Simulation summary

Task: estimate the HSE06 hybrid DFT result for a chemically disordered alloy of VCrO₃ (space group R3̄c).
Answer: calculated band gap 2.62 eV

Q: What does HSE06 hybrid DFT give for HfO₂ (space group Pa3̄)?
A: The calculated band gap is 5.54 eV.
As measured, HfO2 (phase not stated) has a band gap of 6.0 eV.

Task: estimate the HSE06 hybrid DFT result for TiLi₂F₆ (space group P4₂/mnm).
Answer: calculated band gap 6.90 eV

Q: What does HSE06 hybrid DFT give for Ga₂Se₅ (space group C2)?
A: The calculated band gap is 2.30 eV.

Q: What does r²SCAN+rVV10 give for Ru₃Sr₂O₈ (space group C2/m)?
A: The calculated band gap is 0.49 eV.

Q: What does GW (G₀W₀@r²SCAN) give for C4H5NO3 (space group P212121) (at 3 GPa)?
A: The calculated band gap is 7.12 eV.

Q: What does TPSS give for IrNaK₂H₆ (space group Fm3̄m) (+1.6% biaxial strain parallel to (110))?
A: The calculated band gap is 2.70 eV.

Task: estimate the HSE12 result for Ta₂SbAsO₁₀ (space group P4̄).
Answer: calculated band gap 4.84 eV

Q: What does MS1 give for MgBeZn2Se4 (space group P3m1)?
A: The calculated band gap is 2.39 eV.

Q: What does M06-SX give for MoW₂Se₃STe₂ (space group P1) (Cm ordering, 17% unlike pairs)?
A: The calculated band gap is 1.61 eV.

Task: estimate the rev-vdW-DF2 result for Ti2PSe2 (space group R-3m).
Answer: calculated band gap 0.00 eV

Q: What does r2SCAN meta-GGA give for Au2ScRuO6 (space group Amm2)?
A: The calculated band gap is 0.00 eV.

Q: What does r²SCAN+rVV10 give for Rb2ThS3 (space group C2/m)?
A: The calculated band gap is 3.24 eV.

Task: estimate the r2SCAN meta-GGA result for Ti2Ni-type PdMg₂.
Answer: calculated band gap 0.00 eV

Task: estimate the HSE06+D3 result for C₂H₈N₂ (space group P2₁/c) (2 GPa).
Answer: calculated band gap 6.04 eV

Q: What does HSE06 hybrid DFT give for HfIn₂S₃ (space group P2₁/m)?
A: The calculated band gap is 0.13 eV.